Within r2SCAN, Co2Ir [C2/m] is found to have an E above hull of 19 meV/atom, an E_coh of 5.51 eV per atom, a density of states at the Fermi energy of 0.67 per eV per atom, a bare linear specific-heat coefficient γb of 4.71 mJ/(mol K²), a ρ_calc of 14.12 g/cm^3 and a formation enthalpy with spin-orbit coupling of 0.016 eV per atom.
Within r2SCAN+rVV10, PuSbOS2 [P21/m, monoclinic] is found to have an E above hull of 21 meV/atom, an E_coh of 4.86 eV per atom, a density of states at the Fermi energy of 0.48 per eV per atom, a bare linear specific-heat coefficient γb of 5.70 mJ/(mol K²), a ρ_calc of 7.53 g/cm^3 and a formation enthalpy with spin-orbit coupling of -1.755 eV per atom.